{"formula": "In5Ir3Ca2", "sg": "Cmc21, orthorhombic", "xc": "r2SCAN meta-GGA", "E_hull [meV per atom]": 43, "cohesive energy per atom [eV atom⁻¹]": 4.21, "Fermi-level density of states [per eV per atom]": 0.44, "unrenormalised electronic heat capacity coefficient [mJ/(mol K²)]": 10.3, "density ρ [g/cm^3]": 9.52, "formation energy per atom including spin-orbit coupling [eV atom⁻¹]": -0.439}